When AuCsPRb in P2₁/m, monoclinic is calculated with AK13, the electron band mass is 0.49 m_0.
When Ba₅Ho₈Mn₄O₂₁ in I4/m, tetragonal is calculated with r²SCAN+U, the electron band mass is 3.50 m_0.